DFT results

MACE-MPA-0 (machine-learned potential) predicts that PtCoNi2Al4 [Amm2, orthorhombic] has a formation energy per atom of -0.71 eV per atom.

r2SCAN+rVV10 gives Zn2BeO3 [Cmc21, orthorhombic] a formation energy per atom of -2.10 eV per atom.

r²SCAN gives Mn8Co [I4/mmm, tetragonal] a formation energy per atom of -0.04 eV per atom.

r²SCAN gives IrAs2 (iridium diarsenide) [Fdd2, orthorhombic] a formation energy per atom of -0.54 eV per atom.

r²SCAN gives TiTcFeSb [F-43m] a formation energy per atom of -0.24 eV per atom.

SOGGA predicts that CeCo3B2 [P6/mmm, hexagonal] has a formation energy per atom of -0.56 eV per atom.

r2SCAN+U predicts that Na3PuO4(OH)2 [Fdd2, orthorhombic] has a formation energy per atom of -1.94 eV per atom.

HSE06 predicts that cubic rubidium hexabromostannate(IV) has a formation energy per atom of -1.33 eV per atom.

r²SCAN gives MgSnP2 [I-42d] a formation energy per atom of -0.41 eV per atom.

LDA predicts that K4Nb6O17 [Pna21] has a formation energy per atom of -2.87 eV per atom.

r2SCAN+rVV10 gives Sb4O4BrF3 [P-1] a formation energy per atom of -1.73 eV per atom.

r2SCAN+rVV10 gives C34H24F6MnN4O8 [P-1, triclinic] a formation energy per atom of -0.40 eV per atom.

r²SCAN gives Sr2Ir2In [C2/c, monoclinic] a formation energy per atom of -0.44 eV per atom.

r²SCAN gives a configurationally random alloy of Gd1.25Bi0.75Sn2O7 [Fd-3m, cubic] (remark: The cell didn't keep the structure that is given, since the atoms of one kind of site moved 0.17 Å together, so its values are those of a distorted form) a formation energy per atom of -2.36 eV per atom.

r²SCAN predicts that Zr3Co8Ga [R3m, rhombohedral] has a formation energy per atom of -0.22 eV per atom.

optPBE-vdW gives HgP2 [R3m, rhombohedral] a formation energy per atom of 0.01 eV per atom.